r2SCAN gives Ca<sub>2</sub>NCl in #166 a hole mass (in the ab plane) of 4.0 m_e and a hole mass (along c) of 28 m_e.